At the PBEsol+D3(BJ) level, SrLi₂SiTe₄ (I-42m) ((001) biaxial strain, ε = +2.4%) shows a lowest zone-center optical phonon frequency (negative if imaginary) of 47.70 cm-1.

At the r²SCAN level, ordered MgS₀.₂Te₀.₈ (Imm2) shows a lowest zone-center optical phonon frequency (negative if imaginary) of 41.52 cm-1, an average ε∞ of 4.819 and a n∞ (orientational average) of 2.195.

According to HSE, the Zr-Ti-Ag compound ZrTiAg (I4mm) (-1% axial strain in the [100] direction) has a lowest zone-center optical phonon frequency (negative if imaginary) of 122.5 cm-1.

At the r²SCAN level, ScAlN2 (P4/nmm) (at 3 GPa) shows a lowest zone-center optical phonon frequency (negative if imaginary) of 129.3 cm-1.

At the HSE level, LaSc₂NO₂ (P-3m1) shows a lowest zone-center optical phonon frequency (negative if imaginary) of 126.9 cm-1.

At the PET-OMat-S (machine-learned potential) level, InGeTe2 (R-3m) (+0.5% uniaxial strain along [1-100]) shows a lowest zone-center optical phonon frequency (negative if imaginary) of 47.99 cm-1.

According to PET-OMat-S (machine-learned potential), chalcopyrite AgGaS₂ (I-42d) ((110) biaxial strain, ε = +3%) has a lowest zone-center optical phonon frequency (negative if imaginary) of 32.72 cm-1.

According to HSE, the Au-In compound Au₃In (P4/mmm) has a lowest zone-center optical phonon frequency (negative if imaginary) of 52.17 cm-1.

At the GGA-PBEsol level, LaGe₂TaO₈ (I-4) shows a lowest zone-center optical phonon frequency (negative if imaginary) of 68.14 cm-1, an average ε∞ of 5.093, a mean phonon thermal conductivity κph at a temperature of 300 K of 2.568 W/mK, a phonon thermal conductivity κph in the plane normal to c at room temperature of 2.929 W/mK, an average κL at room temperature (isotopically pure) of 2.572 W/mK and a n∞ (orientational average) of 2.257.

According to MACE-MPA-0 (machine-learned potential), ordered Hf₀.₅Zr₀.₅GeO₄ (C2/m) has a lowest zone-center optical phonon frequency (negative if imaginary) of 64.52 cm-1.

According to PET-OMAD-S (machine-learned potential), ZnPt2Si2 (C2/m) has a lowest zone-center optical phonon frequency (negative if imaginary) of 54.55 cm-1.

At the PET-OMAD-S (machine-learned potential) level, ordered In₀.₆Ga₀.₄As₀.₂Sb₀.₈ (R3m) (-0.75% axial strain in the [0001] direction) shows a lowest zone-center optical phonon frequency (negative if imaginary) of 25.95 cm-1.

At the GGA-PBEsol level, the Nb-W-Mo compound Nb₃W₂Mo (P2/m) (+2.25% axial strain in the [001] direction) shows a lowest zone-center optical phonon frequency (negative if imaginary) of 105.9 cm-1.

At the DFT-LDA level, L12 PtPd₃ (Pm-3m) shows a lowest zone-center optical phonon frequency (negative if imaginary) of 145.9 cm-1.

According to GGA-PBEsol, the Sc-Cu-Pd compound Sc₄CuPd₃ (P4/mmm) has a lowest zone-center optical phonon frequency (negative if imaginary) of 65.41 cm-1, a phonon-limited in-plane resistivity ρab at room temperature of 13.38 μΩ·cm, a phonon-limited resistivity along the c axis at room temperature of 31.66 μΩ·cm, an EPC constant λ of 0.345 and an electron mean free path λ (300 K) of 6.901 nm.

According to r2SCAN+D3(BJ), Au₄H₄SeS₃ (Cm) ((100) biaxial strain, ε = -2.4%) has a lowest zone-center optical phonon frequency (negative if imaginary) of 34.14 cm-1.